DFT results

formula	symmetry	method	unit cell volume (32 atoms) [Å³]	volume per atom [Å³]
In3GaN2As2	Fmm2	GGA-PBEsol	634.5	19.83